DFT results

Crystal, Theory, Result
Ru(10-11) on a c-BN(110) substrate, r²SCAN+rVV10, shortest distance across 2.03 Å; interface dipole -0.23 eV
ZrAl3(101) on a VS4(11-1) substrate, r²SCAN+rVV10, shortest distance across 2.20 Å; interface dipole -0.39 eV
I4/mmm MoSi2(001) on Imm2 SrSi6N8(100), r²SCAN+rVV10, shortest distance across 1.75 Å; interface dipole 0.03 eV
PdTe2(0001) on a BaZnO2(10-10) substrate, r²SCAN+rVV10, shortest distance across 2.05 Å; interface dipole 1.95 eV
PdCu3(111) on a Cu2HgSiTe4(001) substrate, r²SCAN+rVV10, shortest distance across 2.37 Å; interface dipole 0.84 eV
Hf5Si3(0001) on an AgBr(111) substrate, r²SCAN+rVV10, shortest distance across 2.57 Å; interface dipole -1.99 eV
FeAl6(111) on an AlF3(01-12) substrate, r²SCAN+rVV10, shortest distance across 1.77 Å; interface dipole -0.946 eV
ZrMo2(110) on a CsH(110) substrate, r²SCAN+rVV10, shortest distance across 2.00 Å; interface dipole 3.11 eV
Pt(100) on an AlNbO4(001) substrate, r²SCAN+rVV10, shortest distance across 2.18 Å; interface dipole 1.45 eV
SrNbO3(010) on a Bi2O2S(110) substrate, r²SCAN+rVV10, shortest distance across 1.83 Å
Ni(110) on a Ca3BiN(110) substrate, r²SCAN+rVV10, shortest distance across 2.79 Å
Hf5Si3(10-10) on a Dy2O3(110) substrate, r²SCAN+rVV10, shortest distance across 2.07 Å; interface dipole 2.91 eV
Mo3Al2C(100) on a SnTe(100) substrate, r²SCAN+rVV10, shortest distance across 2.54 Å; interface dipole -0.03 eV
Li(111) on a Sc2C(0001) substrate, r²SCAN+rVV10, shortest distance across 2.89 Å; contact potential -1.30 eV
CoSi2(110) on a CaMnO3(001) substrate, r²SCAN+rVV10, shortest distance across 1.74 Å; interface dipole -0.14 eV
In(001) on an YCuS2(100) substrate, r²SCAN+rVV10, shortest distance across 2.71 Å; interface dipole -0.24 eV